Simulation summary

Ge2Sn (I-4m2, No. 119) was studied in SCAN, where its D(E) averaged from about 0.2 eV below to about 0.2 eV above EF equals 0.050 states/eV per atom.